Simulation summary

When SnSi3O8 (C2/m) is calculated with MACE-MPA-0 (machine-learned potential), the cell volume is 218.6 Å³ and the number of formula units Z is 2.